| Formula | Space group | System | Method | Remark | Result |
|---|---|---|---|---|---|
| cubic Nb₃Ru | Fm3̄m, No. 225 | - | DFT (r2SCAN) | - | lowest optical phonon at the zone centre (negative if imaginary) 193.9 cm⁻¹ |
| tetragonal Fe₅Al₃B₂ | P4/mbm, No. 127 | - | DFT (r2SCAN) | - | electrons per atom (filled shells, Fe 3d) 6.9; band centre from the Fermi level (filled shells, Fe 3d) -2.66 eV; electrons per atom (filled shells, Al 3p) 2.3; band centre from the Fermi level (filled shells, Al 3p) -4.47 eV; electrons per atom (filled shells, B 2p) 2.7; band centre from the Fermi level (filled shells, B 2p) -4.76 eV |
| rhombohedral K₃Ag₃As₂ | R3̄m, No. 166 | - | r2SCAN+SOC | - | valence spin splitting 0.00 meV; valence spin splitting coefficient α 0.00 eV Å; conduction spin splitting 0.00 meV; conduction spin splitting coefficient α 0.00 eV Å |
| InN(0001)A/GaS(0001) stack | - | - | r2SCAN+rVV10 with HSE06 band edges | - | valence offset (film less substrate) -0.26 eV; conduction offset (film less substrate) -1.85 eV |
| orthorhombic LiZn₂ScS₄ | Pmn2₁, No. 31 | (120) surface | r2SCAN+rVV10 | - | surface energy 0.6 J/m² |
| tetragonal CuGa₂PS₂ | I4̄m2, No. 119 | +4.5% uniaxial strain along [001] | sX-LDA | - | calculated smallest direct gap 1.559 eV |
| monoclinic Ni₆IrCu₂ | C2/m, No. 12 | - | DFT (r2SCAN) | - | states at the Fermi level 1.09 per eV per atom |
| hcp ruthenium | P6₃/mmc, No. 194 | +1% uniaxial strain along [1-100] | EAM (force field) | without LO-TO splitting | highest zone-center phonon frequency 321 cm⁻¹ |